Simulation summary

When Sn3ZrNa2Se6 in C2/m, No. 12 is calculated with r²SCAN+rVV10, the conventional cell volume (24 atoms) is 614.2 Å³.

When Sn4Cu3Au in Pmma, No. 51 is calculated with DFT (PBEsol), the volume of the unit cell is 311.7 Å³ and the number of atoms in the cell is 16.

We ran DFT (PBEsol) on niobium carbide (NbC) in Cmcm, No. 63 and found that its volume of the conventional unit cell (8 atoms) is 95.98 Å³.

We ran r²SCAN+D4 on Bi2Cs in Fd-3m, No. 227 and found that its conventional cell volume is 925.3 Å³, its number of atoms in the cell is 24 and its volume per atom is 38.55 Å³.

When hexagonal gadolinium oxysulfide in P-3m1, No. 164 is calculated with MACE-MPA-0 (machine-learned potential), the unit cell volume is 86.62 Å³ and the number of atoms in the cell is 5.

We ran hybrid DFT (HSE06) on Ag2ZnGeTe4 in I-4 and found that its unit cell volume (16 atoms) is 492.6 Å³ and its volume per atom is 30.79 Å³.

When NpH2F4 in P2/m, No. 10 is calculated with r²SCAN+rVV10, the volume of the conventional unit cell (Z = 1) is 105.6 Å³ and the volume per atom is 15.08 Å³.

We ran DFT (PBEsol) on CoMo5Nb2 in Pmmm, No. 47 and found that its unit cell volume is 122.1 Å³ and its number of formula units Z is 1.